Within DFT-PBEsol, Cr6N [P-31m] is found to have a unit cell volume of 73.67 Å³ and a number of atoms in the cell of 7.
Within DFT-r2SCAN, ZrTi2Nb [P6/mmm] is found to have a unit cell volume (Z = 3) of 230.6 Å³.
Within optB88-vdW, Hg6ZnSeTe6 [R3m] is found to have a unit cell volume (hexagonal axes) of 1459 Å³ and a number of atoms in the cell of 42.
Ba2SrWO6 [Fm-3m] was studied in DFT-r2SCAN, where its unit cell volume (Z = 4) equals 638.4 Å³.
WIrCuAl3 [P2/m] was studied in DFT-PBEsol, where its unit cell volume equals 102.0 Å³ and its number of atoms in the cell equals 6.
Within DFT-HSE06, Cu3ZnInSnO6 [P6322] is found to have a unit cell volume (Z = 2) of 309.6 Å³.
Within r2SCAN+rVV10, ScRuAs [P-62m] is found to have a unit cell volume (9 atoms) of 144.1 Å³ and a volume per atom of 16.01 Å³.
B2 nickel monosilicide [Pm-3m] was studied in DFT-PBE, where its unit cell volume equals 22.79 Å³, its number of atoms in the cell equals 2 and its volume per atom equals 11.39 Å³.
Within BLYP, K2Zn3N2Te [P6/mmm] is found to have a unit cell volume (8 atoms) of 213.7 Å³.
ordered Mg0.8Zn0.2Se [Cmc21] was studied in r2SCAN+rVV10, where its unit cell volume equals 1012 Å³ and its number of atoms in the cell equals 40.
Within DFT-PBEsol, Rh5Fe [P4/mmm] (remark: not the ground state) is found to have a unit cell volume (6 atoms) of 78.82 Å³.
copper cyanide [R3m] was studied in r2SCAN+rVV10, where its unit cell volume (hexagonal axes, Z = 3) equals 133.4 Å³.
ScTi4Si2N8 [R-3m] was studied in DFT-r2SCAN, where its unit cell volume (hexagonal axes, Z = 3) equals 455.4 Å³.
Li2Mg12InGaS16 [P4/mmm] was studied in DFT-r2SCAN, where its unit cell volume equals 563.8 Å³ and its number of atoms in the cell equals 32.
CsSrBr3 [R-3] was studied in PET-OMAD-S+D3(BJ) (machine-learned potential), where its unit cell volume (hexagonal axes, Z = 6) equals 1170 Å³.
Within r2SCAN+rVV10, In2Bi [P63/mmc] is found to have a unit cell volume of 169.7 Å³ and a number of atoms in the cell of 6.